Ag2 Lu1 (space group I4/mmm, tetragonal) by PBE => unit cell volume 124.2 Å³, number of atoms in the cell 6
B3 O6 Sc1 (space group C2, monoclinic) by r2SCAN => unit cell volume 229.6 Å³, number of formula units Z 2
SrCu2Al (space group P63/mmc) by r2SCAN+D3(BJ)-ATM => cell volume 166.5 Å³, number of atoms in the cell 8, volume per atom 20.81 Å³
Bi1 Ga1 Nb2 Rh2 (space group I-42d, tetragonal) by r2SCAN => unit cell volume (24 atoms) 459.8 Å³, volume per atom 19.16 Å³
Ga1 Ge1 S3 (space group R-3, rhombohedral) by r2SCAN+rVV10 => unit cell volume (hexagonal axes, 30 atoms) 606.6 Å³, volume per atom 20.22 Å³
Ag1 Au2 Ge1 (space group P4/mmm, tetragonal) by r2SCAN => unit-cell volume (Z = 1) 71.00 Å³
Hg1 Mg2 Se5 Zn2 (space group I-4m2, tetragonal) by r2SCAN => cell volume 508.2 Å³, number of formula units Z 2, volume per atom 25.41 Å³
antiperovskite Na3TeH by r2SCANh => unit-cell volume 103.9 Å³, number of atoms in the cell 5
Po3 Ra1 (space group P4/mbm, tetragonal) by r2SCAN => cell volume V 322.3 Å³, number of formula units Z 2
Ag4 Al2 Ca3 (space group C2/m, monoclinic) by r2SCAN => conventional cell volume 414.2 Å³, number of atoms in the cell 18, volume per atom 23.01 Å³
BaPb3Te4 (space group Cmmm) by r2SCAN+rVV10 => volume of the conventional unit cell 583.4 Å³, number of formula units Z 2, volume per atom 36.46 Å³
NbZrO4 (space group Pmn21) by PBEsol => volume of the conventional unit cell (Z = 2) 147.0 Å³, volume per atom 12.25 Å³
Ga5 Ir1 Nb1 (space group P4/mmm, tetragonal) by PET-OMat-S (machine-learned potential) => volume of the conventional unit cell (7 atoms) 118.4 Å³, volume per atom 16.92 Å³
Al2 Co1 Ti2 (space group R3m, rhombohedral) by EAM (force field) => unit cell volume (hexagonal axes, 15 atoms) 240.8 Å³, volume per atom 16.05 Å³
Ba6 Ge4 K2 Te5 (space group C2, monoclinic) by r2SCAN+rVV10 => cell volume 1296 Å³, number of atoms in the cell 34
Ni8 P2 Sb1 (space group C2/m, monoclinic) by r2SCAN => unit cell volume (22 atoms) 259.7 Å³
Ag2 Bi1 Cu1 O4 (space group P1, triclinic) by PBEsol => unit cell volume 116.8 Å³, number of formula units Z 1, volume per atom 14.60 Å³
In1 Te1 (space group Fm-3m, cubic) by LAK => unit cell volume 260.9 Å³, number of formula units Z 4
Bi2 O6 Ra1 (space group C2/m, monoclinic) by PET-MAD-S 1.6 (machine-learned potential) => unit cell volume 320.0 Å³, number of formula units Z 2
Au1 Pt1 Ti1 Zn1 (space group I-4m2, tetragonal) by PBEsol => unit cell volume 122.3 Å³, number of formula units Z 2, volume per atom 15.29 Å³
H2 Mg1 W3 (space group C2/m, monoclinic) by r2SCAN => conventional cell volume (Z = 2) 141.0 Å³, volume per atom 11.75 Å³
Ni1 O4 Sb2 (space group P42/mbc, tetragonal) by r2SCAN+U+rVV10 => unit cell volume 415.0 Å³, number of formula units Z 4, volume per atom 14.82 Å³
HfVPd2Si4 (space group P4/mmm) by HSE06 => unit cell volume (8 atoms) 114.4 Å³
Cu1 Ga1 Mn2 (space group P4/mmm, tetragonal) by PBEsol => conventional cell volume (Z = 1) 49.54 Å³
Ca16 O32 Ru1 Si7 (space group P1, triclinic) by r2SCAN => unit cell volume (56 atoms) 695.5 Å³, volume per atom 12.42 Å³
Al2 S1 Se2 (space group Cm, monoclinic) by r2SCAN => unit cell volume 243.2 Å³, number of formula units Z 2
Li3 O4 Sb1 (space group I4/mmm, tetragonal) by SevenNet-0 (machine-learned potential) => cell volume 154.1 Å³, number of atoms in the cell 16, volume per atom 9.630 Å³
Co4 Ga2 Ni1 Ru1 (space group R-3m, rhombohedral) by PBEsol => unit-cell volume (hexagonal axes) 277.2 Å³, number of atoms in the cell 24
rock salt KF by PBEsol, at 300 K with vibrations, on the crystal relaxed again in that => volume of the conventional unit cell (8 atoms) 155.0 Å³, volume per atom 19.37 Å³
B6 Fe2 Pr1 (space group Pmma, orthorhombic) by PBE => cell volume V 170.5 Å³, number of atoms in the cell 18, volume per atom 9.470 Å³
As3 K1 Mn1 O9 (space group P-6c2, hexagonal) by PBE+U => cell volume V (Z = 2) 464.5 Å³
Li2ZrP2 (space group P-3m1) by HSE12s+SOC => cell volume V 84.37 Å³, number of atoms in the cell 5